Calculated properties

cubic silver tantalate by B3LYP → unit-cell volume 63.54 Å³, number of formula units Z 1
K4ScNp3S8 in R-3m, rhombohedral by r2SCAN+rVV10 → unit-cell volume (hexagonal axes, 48 atoms) 1246 Å³
Pb3C2Ge in Imm2, orthorhombic by r²SCAN → unit-cell volume 271.4 Å³, number of atoms in the cell 12
NbPtB in Pnma, orthorhombic by r²SCAN → unit-cell volume 154.0 Å³, number of formula units Z 4, volume per atom 12.83 Å³